Computed values

Task: estimate the DFT-r2SCAN result for V2WSiGe5 (P1, no. 1) (-2.4% uniaxial strain along [010]).
Answer: longest distance from V to its first shell of neighbours 2.812 Å and mean transverse strain 0.453 %